Simulation summary

crystal & space group & method & result \\
\hline
Hf6Sn2B & P-62m, no. 189 & DFT-r2SCAN & principal EFG component Vzz at the B site -0.98 ×10²¹ V/m²; EFG asymmetry parameter η at the B site 0.00; size of the B NMR quadrupolar coupling CQ 0.961 MHz; highest ν_NQR(B) 0.481 MHz; principal EFG component Vzz at the Sn site 9.43 ×10²¹ V/m²; EFG asymmetry parameter η at the Sn site 0.00 \\
NiSnTaO6 & P42nm, no. 102 & r2SCAN+U & principal EFG component Vzz at the Ni site -9.94 ×10²¹ V/m²; EFG asymmetry parameter η at the Ni site 0.01; size of the Ni NMR quadrupolar coupling CQ 38.9 MHz; highest ν_NQR(Ni) 19.5 MHz; principal EFG component Vzz at the Sn site -6.32 ×10²¹ V/m²; EFG asymmetry parameter η at the Sn site 0.35 \\
CuIn3P2Te2 & P-4m2, no. 115 & r2SCAN+rVV10 & principal EFG component Vzz at the Te site -26.4 ×10²¹ V/m²; EFG asymmetry parameter η at the Te site 0.16 \\
Na3GeS3 & P21/c & DFT-r2SCAN & principal EFG component Vzz at the Ge site -5.05 ×10²¹ V/m²; EFG asymmetry parameter η at the Ge site 0.28; size of the Ge NMR quadrupolar coupling CQ 23.9 MHz; highest ν_NQR(Ge) 3.96 MHz \\
Pt5SnP & P4/mmm & DFT-r2SCAN & principal EFG component Vzz at the Sn site 5.19 ×10²¹ V/m²; EFG asymmetry parameter η at the Sn site 0.00; principal EFG component Vzz at the P site 0.90 ×10²¹ V/m²; EFG asymmetry parameter η at the P site 0.00 \\
Tl2PbOsO6 & R-3, no. 148 & DFT-r2SCAN & principal EFG component Vzz at the Tl site 6.92 ×10²¹ V/m²; EFG asymmetry parameter η at the Tl site 0.00; EFG asymmetry parameter η at the Pb site 0.00; principal EFG component Vzz at the O site 2.47 ×10²¹ V/m²; EFG asymmetry parameter η at the O site 0.59 \\
AgV6O15 & P-1 & r2SCAN+U & principal EFG component Vzz at the Ag site -3.29 ×10²¹ V/m²; EFG asymmetry parameter η at the Ag site 0.59 \\
Pd3Ga & I4/mcm & DFT-r2SCAN & principal EFG component Vzz at the Ga site -4.44 ×10²¹ V/m²; EFG asymmetry parameter η at the Ga site 0.00; size of the Ga NMR quadrupolar coupling CQ 18.3 MHz; highest ν_NQR(Ga) 9.17 MHz \\